First-principles data

When orthorhombic AlZnBO$_4$ (space group Pnma) is calculated with r²SCAN, the conventional cell volume (Z = 4) is 245.8 Å³.
We ran HSE06 on Sr3CaN4H2 (space group P1) and found that its unit cell volume (10 atoms) is 170.7 Å³ and its volume per atom is 17.07 Å³.
We ran r²SCAN on Lu2MnSe4 (space group Fd-3m) and found that its cell volume V is 1483 Å³, its number of formula units Z is 8 and its volume per atom is 26.49 Å³.
When rhombohedral Ba$_2$PCl (space group R$\bar{3}$m) is calculated with r²SCAN+rVV10, the conventional cell volume (hexagonal axes, Z = 3) is 417.5 Å³.
When cubic VRbCl$_6$ (space group F$\bar{4}$3m) is calculated with HSE06, the unit cell volume is 1026 Å³ and the number of atoms in the cell is 32.
When cubic AlCuNiTa (space group F$\bar{4}$3m) is calculated with PBEsol, the unit cell volume (16 atoms) is 213.1 Å³ and the volume per atom is 13.32 Å³.
When GaSnO2 (space group R-3m) is calculated with r²SCAN, the cell volume (hexagonal axes) is 159.1 Å³, the number of atoms in the cell is 12 and the volume per atom is 13.26 Å³.
When Ta2Nb4Mo5W (space group I4/mmm) is calculated with PET-OMAD-S (machine-learned potential), the cell volume V is 392.2 Å³, the number of atoms in the cell is 24 and the volume per atom is 16.34 Å³.
We ran TM on tetragonal TiZrCa$_2$O$_6$ (space group P4/mmm) and found that its unit cell volume is 128.5 Å³ and its number of formula units Z is 1.
When BaGaSiH (space group P63mc) is calculated with r²SCAN, the unit-cell volume is 166.2 Å³ and the number of atoms in the cell is 8.
When hexagonal Ga$_2$Co$_3$Pr (space group P6/mmm) is calculated with r²SCAN, the unit cell volume is 279.0 Å³ and the number of formula units Z is 3.
When monoclinic Mo$_4$SeTe$_7$ (space group Pm) is calculated with rev-vdW-DF2, the unit cell volume (12 atoms) is 297.3 Å³.
We ran r²SCAN on orthorhombic Ga$_3$MgBa (space group Cmcm) and found that its volume of the conventional unit cell is 510.0 Å³ and its number of atoms in the cell is 20.
When orthorhombic PbZrCu$_2$Au$_4$Te$_8$ (space group Amm2) is calculated with r²SCAN+rVV10, the conventional cell volume (Z = 2) is 966.9 Å³ and the volume per atom is 30.22 Å³.
When trigonal NiZn$_2$Li$_3$Na$_3$O$_6$ (space group P31m) is calculated with r²SCAN, the conventional cell volume is 160.0 Å³ and the number of formula units Z is 1.
We ran r²SCAN on NaScPb2O6 (space group R3) and found that its volume of the unit cell (hexagonal axes) is 398.4 Å³ and its number of atoms in the cell is 30.